Within r2SCAN+rVV10, the hexagonal BaAg5(0001)/hexagonal MoSe2(0001) interface (remark: this method failed a lab check: work of separation) is found to have a work of separation of 0.800 J/m².